First-principles data

Hg3GaN (Pm-3m)
functional: PBEsol
volume of the conventional unit cell: 102.9 Å³
number of formula units Z: 1

rubidium hexafluoroarsenate (R-3)
functional: PET-MAD-S 1.6 (machine-learned potential)
unit cell volume (hexagonal axes): 360.3 Å³
number of formula units Z: 3
volume per atom: 15.01 Å³

YSc2InN4 (Pmm2)
functional: PET-OMAD-S (machine-learned potential)
unit-cell volume: 98.43 Å³
number of atoms in the cell: 8

Mg2RhAl3 (R-3m)
functional: r2SCAN
conventional cell volume (hexagonal axes): 299.5 Å³
number of atoms in the cell: 18